Computed values

[GGA-PBEsol] NbVBr₆ in #139: volume = 32.7 Å³/atom
[r2SCAN+rVV10] C₁₆H₁₅CdClN₂O₂S in #2, (010) slab, outermost layer H, subsurface H (out of CH), C (out of CH), H, 3 H, H and 3 C: computed gap at face = 1.93 eV
[r2SCAN with HSE06 band edges] Cs5BiMo4O16 in C2/c, O vacancy, site 8f at 0.0 0.08 0.58 (remark: further charges may be stable): zero phonon line (hole capture at charge +1) = 3.03 eV, relaxation energy (hole capture at charge +1) = 1.08 eV, mean phonon energy (hole capture at charge +1) = 68 meV, classical barrier to nonradiative capture (hole capture at charge +1) = 0.88 eV, emission peak if radiative (hole capture at charge +1) = 1.95 eV, emission width at 300 K (hole capture at charge +1) = 0.69 eV
[HSE] Ho3GaS6 in Cmc21, (110) surface, ending in S over Ho, S and S, from the bulk band edges (remark: 4f levels left out): surface electron affinity = 3.37 eV
[r²SCAN] Ti₄NiRh₃ in #123: energy of formation = -0.68 eV/atom
[r²SCAN] Ce₆Ru₂Pb in #12: field gradient Vzz (Ru) = 19.8 ×10²¹ V/m², field gradient's asymmetry (Ru) = 0.12, quadrupole coupling size (Ru) = 221 MHz, highest NQR line (Ru) = 66.0 MHz, field gradient Vzz (Pb) = -11.7 ×10²¹ V/m², field gradient's asymmetry (Pb) = 0.64
[PET-OMAD-S (machine-learned potential)] MgPb₄TeS₃Se in #8: transverse speed of sound in a polycrystal = 1.745 km/s, elastic Debye temperature = 195.3 K
[r²SCAN] SrTa₄O₁₁ in #182 (remark: without LO-TO splitting): top optical phonon = 904 cm-1
[r2SCAN with HSE06 band edges] ordered CuIn₀.₅Ga₀.₅O₂ in #164, vacant gallium site (Va_Ga), optimal growth conditions for forming the defect: formation energy with Fermi level at valence band top (charge -3) = 6.70 eV
[r²SCAN] WPd₆In in #123: elastic constant (C11) = 272 GPa, elastic constant (C12) = 154 GPa, elastic constant (C13) = 149 GPa, elastic constant (C33) = 260 GPa, elastic constant (C44) = 85.5 GPa, elastic constant (C66) = 105 GPa
[DFT-LDA] Ta₃Ge₂Si₄ in #21: density of states within about 0.2 eV of the Fermi level = 0.367 states/eV per atom
[r²SCAN] VNi₁₄Sb in #123: energy of formation = -0.03 eV/atom
[r2SCAN+rVV10] RaTeF in C2/m: mean Bader basin volume (Ra) = 29.5 Å³, mean Bader basin volume (Te) = 43.9 Å³, mean Bader basin volume (F) = 15.2 Å³
[r2SCAN+SOC] Cu₂HgSnSe₂S₂ in #5 (remark: The undoped crystal's own electrons and holes change the coefficient by 10 μV/K or more up to 10¹⁹ per cm³ at 300 K, up to 10²⁰ at 600 K and up to 10²⁰ at 900 K, and the second set's often at heavier doping and lower temperature too. Those values, of which some even have their sign reversed, hang on the gap, and on giving electrons and holes the same relaxation time. r2SCAN can close a real gap. HSE06 gives these bands a gap of 0.49 eV): undoped Seebeck coefficient (third, 300 K) = -63 μV/K, undoped Seebeck coefficient (third, 600 K) = -45 μV/K, undoped Seebeck coefficient (third, 900 K) = -49 μV/K
[r²SCAN] RuO₂ in #136, neutral vacant oxygen site (Va_O), at the O-rich extreme: defect formation energy = 3.95 eV
[HSE] CoNi₂Cu₃Al₆ in #6: volume = 12.4 Å³/atom
[r2SCAN+rVV10] Sr6IrBi2 in P-62m: shear modulus = 19.2 GPa, Young's modulus = 48.2 GPa, Poisson ratio = 0.26, density = 5.94 g/cm³, hydrostatic bulk modulus = 33.1 GPa, universal anisotropy index = 0.05
[r²SCAN] ferroelectric perovskite CdTiO₃ in #33: bulk modulus = 169 GPa; vs experimental value: CdTiO3 (perovskite, Pnma): bulk modulus = 212 GPa (isotropic aggregate)
[r2SCAN+U] SrYNiO₄ in #107: log moment slope with log volume = 1.22, hydrostatic bulk modulus = 153 GPa
[r2SCAN with HSE06 band edges] SrMgSi in #62, thulium substituting for strontium (Tm_Sr), optimal growth conditions for forming the defect: formation energy with Fermi level in mid gap = 0.68 eV
[GGA-PBEsol] Hf₃RuGa₂ in #123: lowest optical phonon at the zone centre (negative if imaginary) = 74.27 cm⁻¹
[r2SCAN+rVV10] Ca₃Sn₂S₇ in #173: shear modulus = 20.5 GPa, Young's modulus = 53.7 GPa, Poisson ratio = 0.31, density = 3.13 g/cm³, hydrostatic bulk modulus = 45.4 GPa, universal anisotropy index = 0.47
[HSE] SbO(SO₄) in #2: electronic permittivity = 3.58, refractive index = 1.89, birefringence = 0.389, reflectance below the gap = 0.095, electronic polarisability = 10.7 Å³ per formula unit
[r2SCAN+U] NiTi₂O₅ in #63: specific heat at 300 K = 0.648 J/(g K)
[r²SCAN] HfNi₁₂Al₃ in #123: mean Bader charge (Hf) = 1.58 e, mean Bader charge (Ni) = -0.64 e, mean Bader charge (Al) = 2.02 e
[r2SCAN+rVV10] BiSiTe₃ in #148, (0001) slab: surface energy = 0.14 J/m2
[r2SCAN shifted to the HSE06 gap] Zr2Ir2BiAs in Pm: computed onset above band gap = 0.07 eV, onset of direct absorption at 10 per μm = 2.08 eV, direct absorption at 589 nm = 10 per μm, efficiency of an ideal solar cell 0.5 μm thick by direct absorption = 25.6 %
[r2SCAN+rVV10] orthorhombic Sr₃GeO(010) with a cubic indium monotelluride (100) overlayer (remark: this method failed a lab check: work of separation): work of separation = 1.27 J/m²
[r²SCAN] ordered In₀.₅Ga₀.₂₅Al₀.₂₅N in #44: mean electron mass = 0.15 m_e
[r²SCAN] Sr₁₆PaRuTa₆O₂₄N₈ in #1 (remark: the magnetic order is undecided): net moment = 0.00 μB/atom
[r²SCAN] MgNbRh2 in I4/mmm: field gradient Vzz (Mg) = -0.11 ×10²¹ V/m², field gradient's asymmetry (Mg) = 0.00, quadrupole coupling size (Mg) = 0.514 MHz, highest NQR line (Mg) = 0.154 MHz, field gradient Vzz (Nb) = -1.24 ×10²¹ V/m², field gradient's asymmetry (Nb) = 0.00
[r2SCAN+U shifted to the HSE06 gap] GaSnMoO6 in P42nm: refractive index at long wavelengths = 2.30, electronic permittivity = 5.30, refractive index at 589 nm = 2.44, birefringence at long wavelengths = 0.119, birefringence at 589 nm = 0.137, onset of direct absorption at 1 per μm = 3.20 eV